DFT results

## WMo (P2/m)
PET-OMAD-S (machine-learned potential) results
cell volume: 93.18 Å³
number of formula units Z: 3

## Sc6Ni16Ge7 (Fm-3m)
r²SCAN results
cell volume (Z = 4): 1542 Å³
volume per atom: 13.29 Å³

## La2NiAs2 (I4/mmm)
r²SCAN results
cell volume: 267.2 Å³
number of formula units Z: 2

## MgLuIn3Tl3 (P-4m2)
PBEsol results
cell volume: 197.2 Å³
number of formula units Z: 1